At the r2SCAN+rVV10 level, nitrosonium tetrafluoroborate (P212121) shows a shear modulus of 10 GPa and a Young's modulus of 25 GPa.

At the r²SCAN level, RhCuZn2 (P4/mmm) shows a shear modulus of 71.5 GPa, a Young's modulus of 188 GPa, a Poisson ratio of 0.31, a density of 9.58 g/cm³, a hydrostatic bulk modulus of 167 GPa and a universal anisotropy index of 1.1.

According to r²SCAN, Ca2AgAl3 (P63/mmc) has a shear modulus of 47.7 GPa, a Young's modulus of 114 GPa, a Poisson ratio of 0.20, a density of 3.54 g/cm³, a hydrostatic bulk modulus of 63.0 GPa and a universal anisotropy index of 0.03.

At the r²SCAN level, LiW3O8 (P-1) shows a shear modulus of 74 GPa and a Young's modulus of 186 GPa.